Calculated properties

| Crystal | Symmetry | Theory | Result |
|---|---|---|---|
| BiTiBO<sub>5</sub> | #15 | r2SCAN | unit cell volume (32 atoms) 345.6 Å³ |
| SrAgGa6 | P4/mmm | PBEsol | unit cell volume (Z = 1) 159.0 Å³ |
| As<sub>2</sub>S<sub>3</sub>O<sub>12</sub> | #14 | r2SCAN+rVV10 | unit cell volume (68 atoms) 926.2 Å³ |
| TiBr2 | P-3m1 | PBE0 | unit cell volume (3 atoms) 93.57 Å³ |
| CrAs<sub>3</sub>O<sub>6</sub> | #46 | r2SCAN+U | unit cell volume 564.4 Å³; number of atoms in the cell 40; volume per atom 14.11 Å³ |
| Ta2PtSe2S4 | C2/m | r2SCAN+rVV10 | unit cell volume (18 atoms) 366.5 Å³; volume per atom 20.36 Å³ |
| C<sub>18</sub>H<sub>17</sub>NO | #2 | r2SCAN+rVV10 | unit cell volume 640.1 Å³; number of formula units Z 2 |
| InGaAs<sub>2</sub> | #160 | r2SCAN+D3(BJ)-ATM | unit cell volume (hexagonal axes) 607.6 Å³; number of formula units Z 6 |
| CsNb<sub>3</sub>Sb<sub>3</sub> | #164 | r2SCAN+rVV10 | unit cell volume (Z = 2) 379.0 Å³ |
| CoIn<sub>6</sub>Bi<sub>2</sub> | #189 | MACE-MPA-0 (machine-learned potential) | unit cell volume (Z = 1) 234.1 Å³ |
| Sc<sub>2</sub>CoSn | #123 | PBEsol | unit cell volume 73.30 Å³; number of formula units Z 1; volume per atom 18.33 Å³ |
| Pt<sub>2</sub>Ti<sub>5</sub>N<sub>4</sub> | #164 | LDA | unit cell volume 117.8 Å³; number of atoms in the cell 11 |